r2SCAN+SOC gives SnSiC (space group Cm) a volume of the conventional unit cell (Z = 4) of 201.2 Å³.

DFT-PBE predicts that O2-LiCoO2 has a volume of the conventional unit cell of 66.73 Å³, a number of formula units Z of 2 and a volume per atom of 8.342 Å³.